DFT results

r2SCAN+SOC run on hexagonal ordered MoSe0.5S1.5 (space group P-6m2, no. 187) (remark: The undoped crystal's own electrons and holes change the coefficient by 10 μV/K or more up to 10¹⁹ per cm³ at 900 K, and the second set's often at heavier doping and lower temperature too. Those values hang on the gap, and on giving electrons and holes the same relaxation time. r2SCAN usually makes a gap too narrow) finished: thermopower S (undoped, T = 600 K) = -167 μV/K, thermopower S (undoped, T = 900 K) = -122 μV/K
r2SCAN run on cubic FrEuF3 (space group Pm-3m, no. 221) finished: francium electric field gradient (Vzz) = 0.00 ×10²¹ V/m², europium electric field gradient (Vzz) = 0.00 ×10²¹ V/m², fluorine electric field gradient (Vzz) = 0.19 ×10²¹ V/m², asymmetry parameter η of the F EFG tensor = 0.00
PET-OMat-S (machine-learned potential) run on trigonal LaVN2 (space group P3_121, no. 152) finished: enthalpy of formation = -1.27 eV per atom
r2SCAN+SOC run on cubic NbIrCu4 (space group F-43m, no. 216), neutral iridium monovacancy (VIr), 24-atom cell finished: density of states N(E) averaged over approximately EF ± 0.4 eV = 0.457 states/eV per atom
r2SCAN+rVV10 run on tetragonal ordered Sr0.75Ca0.25S (space group P4/mmm, no. 123) finished: bulk modulus = 56 GPa
r2SCAN run on trigonal MgPd3Ag2 (space group P-3m1, no. 164) finished: density of states N(E) averaged over approximately EF ± 0.2 eV = 0.194 states/eV per atom
PBEsol run on cubic PdAsS (space group P2_13, no. 198), (001) slab, 5.9 Å film finished: density of states N(E) averaged over approximately EF ± 0.2 eV = 0.541 states/eV per atom
HSEsol run on tetragonal Zn2AuInTe4 (space group I-42m, no. 121) finished: calculated band gap = 1.05 eV
r2SCAN+rVV10 run on film of Pd4Se(110) on bcc W(110) finished: interfacial work of separation = 5.25 J/m², shortest nearest-neighbor distance across the interface = 2.63 angstrom, CPD = -0.206 eV
r2SCAN run on tetragonal La2Ru4Ge3P (space group P4mm, no. 99) finished: imaginary part of the interband dielectric function at 0.5 eV = 27, imaginary part of the interband dielectric function at 0.75 eV = 27, imaginary part of the interband dielectric function at 1 eV = 20, imaginary part of the interband dielectric function at 1.25 eV = 14, imaginary part of the interband dielectric function at 1.5 eV = 14, imaginary part of the interband dielectric function at 2 eV = 15
r2SCAN and r2SCAN+rVV10 run on hexagonal zirconium diselenide (space group P6_3mc, no. 186) finished: n (E ⊥ c) = 3.524, refractive index for light polarized along the c axis = 2.400
r2SCAN+U run on UPuCl6 (space group R-3) finished: calculated minimum direct band gap = 0.51 eV, calculated E_gap with SO coupling = 0.44 eV